First-principles data

We ran r2SCAN on Al1 Pd1 [P2₁3] and found that its formation energy per atom is -0.9 eV atom⁻¹. In the lab, Al1 Pd1 (phase not stated) shows a formation enthalpy of -180 kJ/mol. We ran DD-r²SCANH with spin-orbit coupling on MgGa2HfN4 [I-42m] and found that its computed E_gap is 3.9 eV. We ran r2SCAN on FeCu3Al6 [P3m1] and found that its elongation ratio of the Wulff shape is 1.08, its Wulff shape flatness is 1, its fraction of the Wulff shape covered by the predominant {hkl} family is 34 %, its average surface energy of the equilibrium crystal shape is 1.49 J/m², its ΔE_f (5 nm particle) is -0.055 eV atom⁻¹ and its Wulff shape sphericity Ψ is 0.94. When Ba1 Cu1 Ga2 Zn1 [I4̄m2] is calculated with r2SCAN, the imaginary part of the interband dielectric function at 3 eV is 11 and the imaginary part of the interband dielectric function at 5 eV is 5.2. We ran r²SCAN+rVV10 on C₂₄H₂₂Cu₂I₂N₄ [P1̄] and found that its V_zz at the Cu nucleus is 11.3 ×10²¹ V/m², its quadrupole asymmetry parameter for copper is 0.71, its magnitude of C_Q(Cu) is 60.3 MHz, its max. NQR freq. (Cu) is 32.6 MHz, its V_zz at the I nucleus is 35.5 ×10²¹ V/m² and its quadrupole asymmetry parameter for iodine is 0.03. We ran r²SCAN+U and HSE06 on ZnIn2CrF6 [I4/mmm] (remark: has imaginary modes) and found that its high-frequency dielectric constant is 3.51, its n is 1.87, its birefringence δ is 0.033, its below-gap reflectance is 0.092, its electronic polarizability volume is 16.0 Å³ per formula unit and its maximum polar-mode LO frequency ω_LO is 511 cm⁻¹. When HgSb4S8 [C2/c] is calculated with OFR2, the formation energy per atom is -0.3 eV atom⁻¹. When full-Heusler ScNi₂In is calculated with r2SCAN, the net magnetization is 0.0 μB per atom. When the 121Sb Mössbauer spectrum of zinc hexafluoroantimonate [P1̄] is calculated with r²SCAN+rVV10, the δ_IS (Sb, rel. to InSb) is 9.77 mm/s, the Sb quadrupole interaction eQV_zz is -2.29 mm/s, the V_zz at the Sb nucleus is 5.23 ×10²¹ V/m² and the quadrupole asymmetry parameter for antimony is 0.21. When Zr2Pt3 [Cmcm] is calculated with r2SCAN, the Fermi-level DOS projected onto Zr 4d orbitals (per eV per Zr atom) is 0.61 and the Fermi-level DOS projected onto Pt 5d orbitals (per eV per Pt atom) is 0.18. When Ti1 W3 [Immm] is calculated with r2SCAN, the cell volume per atom is 16 A^3/atom. When P21 Te2O5(001) on P63mc BeO(0001)A is calculated with r²SCAN+rVV10 with HSE06 band edges, the valence band offset E_v(Te₂O₅) − E_v(BeO) is 2.83 eV and the conduction band offset E_c(Te₂O₅) − E_c(BeO) is -3.43 eV.